NaMnSb (P4/nmm, #129) | HSE06 hybrid DFT (remark: not the ground state) | cell volume V 167.6 Å³ | number of atoms in the cell 6 | volume per atom 27.94 Å³
SnLa₂TiO₆ (R-3, #148) | SevenNet-l3i5 (machine-learned potential) | unit cell volume (hexagonal axes, 30 atoms) 439.3 Å³ | volume per atom 14.64 Å³
NaTlSeTe (I2₁2₁2₁, #24) | DFT (PBEsol) | unit cell volume 557.9 Å³ | number of formula units Z 4 | volume per atom 34.87 Å³
InGa₂Sb₃ (C222, #21) | PET-MAD-S 1.6+D3(BJ) (machine-learned potential) | unit cell volume (24 atoms) 728.9 Å³
AlVO₄ (C2/m, #12) | HSE06 hybrid DFT | unit cell volume (Z = 4) 253.8 Å³
Rh₄Ni₂In₂BC (I4/mmm, #139) | PET-OMat-S (machine-learned potential) | volume of the unit cell (20 atoms) 266.4 Å³ | volume per atom 13.32 Å³
RbNa₂NbBr₈ (P-1, #2) | r2SCAN+rVV10 | cell volume V (12 atoms) 412.0 Å³
MgAuGa₄ (I4/mcm, #140) | r2SCAN meta-GGA | volume of the unit cell 441.8 Å³ | number of formula units Z 4
La₂RuTiO₆ (Fm-3m, #225) | PET-OMat-S (machine-learned potential) | unit cell volume 496.0 Å³ | number of formula units Z 4
Rh₄SnSb (Cmcm, #63) | r2SCAN meta-GGA | volume of the conventional unit cell 382.8 Å³ | number of atoms in the cell 24 | volume per atom 15.95 Å³
ScZrW₄ (F-43m, #216) | r2SCAN meta-GGA | cell volume 441.6 Å³ | number of atoms in the cell 24
Sr₃Sc₂Ag₂O₅Se₂ (I4/mmm, #139) | DFT (PBEsol) | unit cell volume 464.3 Å³ | number of atoms in the cell 28